First-principles data

| compound | symmetry | functional | result |
|---|---|---|---|
| Ca3 Nb1 O9 Ta1 Zn1 | P3m1 | PBEsol | volume of the conventional unit cell 189.1 Å³; number of atoms in the cell 15 |
| Au1 Sb2 | Pnnm | r2SCAN | volume of the conventional unit cell (6 atoms) 159.2 Å³; volume per atom 26.54 Å³ |